First-principles data

formula  space group  system  measured  theory  remark  energy of formation [eV/atom]
Hf₂CCl₂  P3̄m1  -  -  r²SCAN+rVV10  -  -1.73
ScZr  Pnma  -  -  r2SCAN  -  0.01
UBr₂Cl  Cmcm  -  UBr2Cl (phase not stated): formation enthalpy = -191.9 kcal/mol, or -2.08 eV/atom (298 K, relative to gaseous Br2 or I2, inferred from tabulated entropies)  r²SCAN+rVV10  -  -1.96
SrIn2SnN4  R3m  -  -  r2SCAN  -  -0.23
Ti₄C₃N  Pm3̄m  -  -  MS2  -  -1.19
WInCl6  F-43m  -  -  PET-MAD-S 1.6 (machine-learned potential)  -  -1.03
Sr₅O₄  I4/m  -  -  r2SCAN  -  -2.55
MgPdGa  P6̄2m  -  -  LDA  doubtful: it includes the strain energy of another functional's geometry  -0.60
ordered Na₃Sb₀.₅P₀.₅  I4₁/amd  -  -  r²SCAN+rVV10  -  -0.49
β-cristobalite AlPO4  F-43m  -  AlPO4 (phase not stated): formation enthalpy = -1733.8 kJ/mol (single crystal, 298 K)  PBEsol  -  -2.60
Cs₃As  P6₃cm  -  -  PBE+D3  -  -0.30
Hf₃N  R3̄m  -  -  r2SCAN  -  -0.97
Ru₅Pt  P6̄m2  -  -  r2SCAN  -  0.01
HgAlICl₄  C2/m  -  -  r²SCAN+rVV10  -  -1.25
FrGaSeS  P1̄  -  -  r²SCAN+rVV10  -  -1.18
Cs₂AgNbS₄  Fddd  -  -  r²SCAN+rVV10  -  -1.23
BaSr₂Te₃  P3̄m1  -  -  r²SCAN+D3(BJ)  -  -2.08
Sr3Ta6Si4O26  P-62m  -  -  r2SCAN  -  -3.21
IrGa2  Fm-3m  -  -  N12  -  -0.40
VW₂  Fmmm  -  -  r2SCAN  -  -0.07
La₃Cu₂Cd₄  C2/m  -  -  PBEsol  -  -0.25
RbK₂CuSe₂  I4/mmm  -  -  PBEsol  -  -0.79
GaN₁₋ₓPₓ (x = 0.033)  P6₃mc  substitutionally disordered alloy  -  r2SCAN  -  -0.62
Sr₃MgSe₂S₂  P4mm  (4,4) superlattice  -  PBEsol  -  -1.85